LDA predicts that AlNb2Mo (space group Immm, no. 71) has a cell volume (8 atoms) of 129.1 Å³ and a volume per atom of 16.14 Å³.
r2SCAN+rVV10 gives Sb2SiTe5 (space group C2/c) a cell volume (64 atoms) of 2065 Å³.
rigid-ion Morse (force field) predicts that Ca2MnO3 (space group P-3m1, no. 164) has a cell volume of 76.49 Å³ and a number of formula units Z of 1.
r²SCAN predicts that Al4ZrGeSe10 (space group Amm2) has a cell volume (32 atoms) of 785.4 Å³ and a volume per atom of 24.54 Å³.
PBEsol gives Hg2CuTi-type Ti2FeGa a cell volume (16 atoms) of 215.8 Å³ and a volume per atom of 13.49 Å³.
SCAN gives antifluorite K2O (space group Fm-3m, no. 225) a cell volume of 254.0 Å³, a number of atoms in the cell of 12 and a volume per atom of 21.17 Å³.
PET-MAD-S 1.6 (machine-learned potential) predicts that Y4Sc2C3 (space group C2/m) has a cell volume (18 atoms) of 389.9 Å³ and a volume per atom of 21.66 Å³.
r²SCAN gives CaLu4Au5 (space group Cmcm, no. 63) a cell volume of 910.0 Å³ and a number of formula units Z of 4.
MACE-MPA-0 (machine-learned potential) predicts that NaCa3Ta2O9 (space group P-3m1) has a cell volume of 204.0 Å³ and a number of atoms in the cell of 15.
LDA predicts that MgLa2TiO6 (space group R-3) has a cell volume (hexagonal axes, Z = 3) of 352.6 Å³ and a volume per atom of 11.75 Å³.
HSE06 gives MoRu5 (space group P-62m, no. 189) a cell volume (6 atoms) of 81.22 Å³.
LDA gives NbS2Cl2 (space group C2/m) a cell volume (Z = 4) of 401.0 Å³ and a volume per atom of 20.05 Å³.
r2SCAN+U+rVV10 gives Fr7Fe2Cl11 (space group C2/m, no. 12) a cell volume (Z = 2) of 1325 Å³.
revPBE predicts that ScRuCd2 (space group Fm-3m, no. 225) has a cell volume of 306.1 Å³ and a number of formula units Z of 4.
r2SCAN+rVV10 gives Sc2Se3 (space group P-3m1, no. 164) a cell volume (Z = 1) of 122.9 Å³.
MACE-MPA-0+D3(BJ) (machine-learned potential) predicts that CdZnSe2 (space group R3m, no. 160) has a cell volume (hexagonal axes) of 308.5 Å³ and a number of formula units Z of 3.